tetragonal barium chromate(VI) (BaCrO<sub>4</sub>) (I4<sub>1</sub>/a) by DFT-r2SCAN -> electron density-of-states effective mass 5.0 m_e, conduction band effective density of states N<sub>c</sub> at room temperature 2.8e+20 per cm³, E<sub>CB2</sub> − E<sub>CB1</sub> 0.01 eV, effective hole mass 3.4 m_e, density of states effective mass of holes 7.3 m_e, effective density of states for holes at room temperature 4.9e+20 per cm³
monoclinic Rb<sub>2</sub>AcBiSe<sub>4</sub> (P2/m) by r2SCAN+rVV10 -> electron density-of-states effective mass 0.74 m_e, conduction band effective density of states N<sub>c</sub> at room temperature 1.6e+19 per cm³, E<sub>CB2</sub> − E<sub>CB1</sub> 1.10 eV, effective hole mass 1.4 m_e, density of states effective mass of holes 2.7 m_e, effective density of states for holes at room temperature 1.1e+20 per cm³
cubic KNa<sub>3</sub>Cd<sub>4</sub>F<sub>12</sub> (Im-3) by DFT-r2SCAN -> electron density-of-states effective mass 0.51 m_e, conduction band effective density of states N<sub>c</sub> at room temperature 9.1e+18 per cm³, E<sub>CB2</sub> − E<sub>CB1</sub> 3.78 eV, effective hole mass 1.7 m_e, density of states effective mass of holes 6.4 m_e, effective density of states for holes at room temperature 4e+20 per cm³
trigonal CaPbCdCl<sub>6</sub> (P-31c) by r2SCAN+rVV10 -> electron density-of-states effective mass 1.7 m_e, conduction band effective density of states N<sub>c</sub> at room temperature 5.8e+19 per cm³, E<sub>CB2</sub> − E<sub>CB1</sub> 0.49 eV, effective hole mass 1.4 m_e, density of states effective mass of holes 2.2 m_e, effective density of states for holes at room temperature 8.4e+19 per cm³
monoclinic K<sub>2</sub>CrHf<sub>2</sub>S<sub>6</sub> (C2/m) by DFT-r2SCAN -> electron density-of-states effective mass 4.9 m_e, conduction band effective density of states N<sub>c</sub> at room temperature 2.7e+20 per cm³, splitting between the lowest CB and the next like-spin CB 0.07 eV, effective hole mass 5.5 m_e, density of states effective mass of holes 6.4 m_e, effective density of states for holes at room temperature 4e+20 per cm³
monoclinic Tl<sub>2</sub>PuSbSe<sub>4</sub> (P2/m) by r2SCAN+rVV10 -> electron density-of-states effective mass 0.59 m_e, conduction band effective density of states N<sub>c</sub> at room temperature 1.1e+19 per cm³, splitting between the lowest CB and the next like-spin CB 0.13 eV, effective hole mass 8.6 m_e, density of states effective mass of holes 4.0 m_e, effective density of states for holes at room temperature 2e+20 per cm³
monoclinic InSbF<sub>6</sub> (C2/m) by DFT-r2SCAN -> electron density-of-states effective mass 0.84 m_e, conduction band effective density of states N<sub>c</sub> at room temperature 1.9e+19 per cm³, E<sub>CB2</sub> − E<sub>CB1</sub> 2.18 eV, effective hole mass 1.4 m_e, density of states effective mass of holes 4.5 m_e, effective density of states for holes at room temperature 2.4e+20 per cm³
orthorhombic TlAg<sub>2</sub>PdF<sub>8</sub> (Cmmm) by DFT-r2SCAN -> electron density-of-states effective mass 2.5 m_e, conduction band effective density of states N<sub>c</sub> at room temperature 9.6e+19 per cm³, splitting between the lowest CB and the next like-spin CB 0.35 eV, effective hole mass 3.2 m_e, density of states effective mass of holes 6.8 m_e, effective density of states for holes at room temperature 4.5e+20 per cm³